First-principles data

orthorhombic BGa3P3Sb (Amm2) by DFT-PBEsol -> bulk modulus K 86 GPa
tetragonal Mg4SSe3 (I-42m) by hybrid DFT (HSE06) -> calculated Eg 3.78 eV
NaLaMgTeO6 (P21/m), electrons by r2SCAN+SOC -> Seebeck coefficient at 300 K and a carrier concentration of 1e+18 cm⁻³ -412 uV/K, Seebeck coefficient at 300 K and a carrier concentration of 1e+19 cm⁻³ -221 uV/K, Seebeck coefficient at 300 K and a carrier concentration of 1e+20 cm⁻³ -74 uV/K
monoclinic Ga2InN3 (Cc) by DFT (r2SCAN) -> largest component of the Pockels tensor 1.51 pm/V, (n³r)_max 24.1 pm/V, max. EO figure of merit n³r/εr (εr parallel to the field) 2.12 pm/V
orthorhombic Cs2FeO4 (Pnma) by r2SCAN+U -> shear elastic modulus 12 GPa, modulus of elasticity in tension 32 GPa
Dy2Fe3Si5 (P4/mnc) by DFT (r2SCAN) -> enthalpy of formation -0.57 eV atom⁻¹
trigonal SnS2(0001)/SiO2(101) (P4_12_12) stack by r2SCAN+rVV10 -> closest atomic contact across the interface 2.01 Å, interfacial dipole shift -1.99 eV
Ag2CdSiSe2S2 (C2) by r2SCAN+SOC (remark: The undoped crystal's own electrons and holes change the coefficient by 10 μV/K or more up to 10¹⁸ per cm³ at 900 K, and the second set's often at heavier doping and lower temperature too. Those values hang on the gap, and on giving electrons and holes the same relaxation time. r2SCAN usually makes a gap too narrow. HSE06 gives these bands a gap of 1.70 eV) -> intrinsic carrier density at 600 K 9.7e+14 per cm³, intrinsic carrier density at 900 K 6.6e+16 per cm³
orthorhombic Nb12Sn3V (Pmmm) by DFT (r2SCAN) -> mean Bader effective charge QB of Nb 0.24 e, mean Bader effective charge QB of V 0.20 e, mean Bader effective charge QB of Sn -1.02 e
monoclinic GeMn2O6W (P2_1/c) by hybrid DFT (HSE06) -> calculated min. direct gap 1.67 eV, density ρ 7.44 g/cc, decomposition energy ΔEd (compound minus competing phases) 197 meV/atom
tetragonal NbRh9Ta2 (P4/mmm) by DFT (r2SCAN) -> 400–700 nm absorption cross section per volume of a sphere in water in the small-particle limit 6.2 μm²/μm³, 700–1350 nm absorption cross section per volume of a sphere in water in the small-particle limit 3.2 μm²/μm³
monoclinic In2SSe2 (C2/m) by r2SCAN+rVV10 -> density of states effective mass of holes 3.4 mₑ, effective DOS Nv (T = 300 K) 1.6e+20 per cm³, valence-band separation Ev1 − Ev2 0.09 eV
monoclinic KO12P4Sm(110) surface (C2/c), O-terminated, with Sm beneath, from the bulk band edges by DFT (r2SCAN) (remark: 4f levels left out) -> VBM depth below vacuum 7.56 eV
rhombohedral Pd3SbSr2 (R-3m) by DFT (r2SCAN) -> imaginary dielectric function ε2 (interband only) at 0.5 eV 52, imaginary dielectric function ε2 (interband only) at 0.75 eV 46, imaginary dielectric function ε2 (interband only) at 1 eV 41, imaginary dielectric function ε2 (interband only) at 1.25 eV 20, imaginary dielectric function ε2 (interband only) at 1.5 eV 13, imaginary dielectric function ε2 (interband only) at 2 eV 12
triclinic C18H14N2O2 (P-1) by r2SCAN+rVV10 -> mean Bader effective charge QB of C 0.19 e, mean Bader effective charge QB of O -1.16 e, mean Bader effective charge QB of N -1.29 e
MgCdSi (P4/nmm) by DFT (r2SCAN) -> density ρ 4.25 g/cc, decomposition energy ΔEd (compound minus competing phases) 100 meV/atom, cohesive energy per atom 2.48 eV atom⁻¹, total density of states (TDOS) at EF 0.07 per eV per atom
SiGe, Mg migration by the interstitial mechanism, ordered zinc-blende, charge +2 by DFT (r2SCAN) -> E_mig for diffusion in three dimensions 0.94 eV
monoclinic CdMgTe2 (Pm) by r2SCAN+rVV10 -> electron effective mass me* along the b direction 0.13 mₑ, effective electron mass in the c direction 0.14 mₑ, electron effective mass perpendicular to the bc plane 0.25 mₑ
NaSi2N3 (Cmc21) by DFT (r2SCAN) -> ε∞ 3.90, minimum optical vibrational frequency 203 cm-1, highest Γ-point phonon frequency including LO–TO splitting 1262 cm-1, Pekar factor 1/ε∞ − 1/ε_0 0.1318
Sr3Fe2RhO9 (P-3m1) by r2SCAN+U -> shortest Fe–O distance 1.91 Å, shortest Rh–O distance 1.92 Å, shortest Sr–O distance 2.77 Å
Cr3Fe3GeAs2 (P-62m) by DFT (r2SCAN) -> imaginary dielectric function ε2 (interband only) at 3 eV 12, imaginary dielectric function ε2 (interband only) at 5 eV 9.8
tetragonal H4KMgRb (I4mm), 15 GPa by SCAN+rVV10 -> volume per atom 11.7 Å^3/atom
tetragonal NaPoSSe (I-4m2), periodic 1/1 multilayer by MS2 (remark: doubtful: it includes the strain energy of another functional's geometry) -> enthalpy of formation -0.54 eV atom⁻¹
tetragonal CoCrN2 (I-42d) by DFT (r2SCAN) -> magnetic moment per atom 0.25 μB per atom